At the r2SCAN+U level, the (100) surface of Cs₃NiF₇ (P4/mbm) (Cs termination above F) shows a directionally averaged tensile surface stress of 0.2 N/m.
At the r²SCAN level, BaCa (R-3m) shows an electronic DOS in a window of about ±0.4 eV centered on the Fermi energy of 1.401 states/eV per atom.